DFT results

LDA run on ScAl3N4 (space group Pm-3m) finished: volume of the conventional unit cell = 71.54 Å³, number of formula units Z = 1
EAM (force field) run on PtAl4 (space group I4/mmm) finished: unit-cell volume (Z = 2) = 157.8 Å³
HISS run on AuAl (space group Pnma) (remark: doubtful: it relaxed to a cell whose proportions differ from the given one's by over 8%) finished: unit cell volume = 136.2 Å³, number of formula units Z = 4
r2SCAN run on InGaPSb (space group Cc) finished: cell volume (16 atoms) = 431.1 Å³
SevenNet-l3i5 (machine-learned potential) run on B2AsSb (space group R3m) finished: cell volume (hexagonal axes) = 190.3 Å³, number of atoms in the cell = 12
PBE run on monoclinic YNbO4 finished: cell volume (24 atoms) = 301.8 Å³
r2SCAN run on Hf2Sc4CuAu (space group Pmmm) finished: cell volume (Z = 1) = 166.1 Å³
PET-MAD-S 1.6 (machine-learned potential) run on Ga3AlAs2Sb2 (space group P3m1) finished: unit cell volume = 206.8 Å³, number of formula units Z = 1, volume per atom = 25.86 Å³
r2SCAN+U run on La2VO5 (space group I41/amd) finished: unit cell volume = 580.5 Å³, number of formula units Z = 4, volume per atom = 18.14 Å³
SevenNet-l3i5 (machine-learned potential) run on Cd2SeTe (space group P3m1) finished: volume of the unit cell = 132.8 Å³, number of atoms in the cell = 4
r2SCAN+rVV10 run on La2Pd2O3N (space group Fmmm) finished: volume of the unit cell = 453.5 Å³, number of atoms in the cell = 32
PBEsol run on Zn5S4Te (space group R3m) finished: unit cell volume (hexagonal axes) = 624.7 Å³, number of formula units Z = 3
PBEsol run on Ca2LaSbO6 (space group P21/c) finished: unit-cell volume = 277.3 Å³, number of atoms in the cell = 20
r2SCAN run on Zn16MnHf15O48 (space group R3) finished: volume of the conventional unit cell (hexagonal axes, Z = 3) = 2777 Å³
r2SCAN+D3(BJ)-ATM run on cubic spinel Zn2GeO4 finished: unit-cell volume (Z = 8) = 574.3 Å³
r2SCAN run on YSbO4 (space group I41/amd) finished: cell volume (Z = 4) = 351.9 Å³
PBEsol run on InTe (space group I4/mcm) finished: unit cell volume (16 atoms) = 488.8 Å³
r2SCAN run on SnPN3 (space group P21) finished: unit-cell volume = 135.7 Å³, number of formula units Z = 2, volume per atom = 13.57 Å³
r2SCAN run on Bi2AlReO8 (space group Pm) finished: unit cell volume (Z = 1) = 195.7 Å³
r2SCAN run on Zr3TaN2 (space group Cmcm) finished: cell volume V = 368.4 Å³, number of atoms in the cell = 24
PBE+D3(BJ) run on Ba2CaSnH8 (space group P4mm) finished: unit cell volume (12 atoms) = 174.1 Å³, volume per atom = 14.50 Å³
MACE-MPA-0 (machine-learned potential) run on In3AlN2P2 (space group Cm) finished: unit-cell volume = 299.0 Å³, number of atoms in the cell = 16, volume per atom = 18.69 Å³
r2SCAN run on HgGaN3O6 (space group R3) finished: unit-cell volume (hexagonal axes, 33 atoms) = 488.0 Å³, volume per atom = 14.79 Å³
PBEsol run on Sc2AsPO6 (space group R3m) finished: cell volume (hexagonal axes) = 426.0 Å³, number of formula units Z = 3
PBEsol run on cubic Ca2Ge finished: unit cell volume = 360.5 Å³, number of atoms in the cell = 12
HSE06 run on WSi8 (space group I4/mmm) finished: volume of the unit cell (Z = 2) = 248.5 Å³
optB86b-vdW run on 2H-NbS2 (space group P63/mmc) finished: unit cell volume (6 atoms) = 113.6 Å³
r2SCAN run on HfNb2N3 (space group I4/mmm) finished: unit cell volume = 133.3 Å³, number of atoms in the cell = 12
WC run on MnP-type NiSi (space group Pnma) finished: cell volume V = 95.34 Å³, number of atoms in the cell = 8
HSE06 run on Sc3InGa2Al4P10 (space group C2) finished: cell volume (40 atoms) = 900.0 Å³
MACE-MPA-0 (machine-learned potential) run on bct Sn (space group I4/mmm) finished: unit-cell volume (2 atoms) = 54.78 Å³
HSE06 run on Y2NCl3 (space group C2/c) finished: conventional cell volume (24 atoms) = 526.1 Å³